Calculated properties

| formula | symmetry | functional | remark | mixing energy relative to Cs2InBr5 and Rb2InBr5 in the P4/mmm structure [meV per atom] |
|---|---|---|---|---|
| CsRbInBr5 (cesium rubidium indium bromide) | No. 47 | DFT (PBEsol) | doubtful: the cell and its end members may not have kept one structure | 0.057 |